First-principles data

DFT (r2SCAN) gives CrZn4 (I4/m) a calculated energy gap of 0.00 eV.